DFT results

Formula & Space group & Method & Result \\
\hline
CsK3Zn2Se4 & Cm & LDA & cell volume V (20 atoms) 580.5 Å³; volume per atom 29.03 Å³ \\
ordered MoSi0.5Ge1.5 & Amm2 & HSE06 & volume of the conventional unit cell 173.2 Å³; number of atoms in the cell 12 \\
Ca2TiSnO6 & Pmm2 & PBEsol & conventional cell volume 125.4 Å³; number of atoms in the cell 10 \\
KCo2As2 & I4/mmm & PBEsol & volume of the unit cell 186.8 Å³; number of atoms in the cell 10 \\
Th5Be4Ga2Si5 & P-6m2 & r2SCAN & cell volume 637.1 Å³; number of formula units Z 2; volume per atom 19.91 Å³ \\
Sc2CoIn8 & P4/mmm & PBEsol & volume of the unit cell 231.5 Å³; number of formula units Z 1 \\
TiTe (titanium monotelluride) & P-6m2 & PBEsol & unit cell volume 40.80 Å³; number of formula units Z 1 \\
Mg2BeHgZn2Te6 & C2 & optPBE-vdW & volume of the conventional unit cell (24 atoms) 749.0 Å³ \\
Mg6Rh4ZnCdSi4 & Cm & PBEsol & volume of the unit cell (32 atoms) 518.4 Å³ \\
Hf2ZrSnO8 & Pm & LDA & conventional cell volume 129.8 Å³; number of atoms in the cell 12 \\
PbSnO2 & P21/m & PBE+D3(BJ) & cell volume 151.3 Å³; number of formula units Z 2 \\
PtGaGe & Pnma & r2SCAN & unit cell volume (Z = 4) 199.8 Å³ \\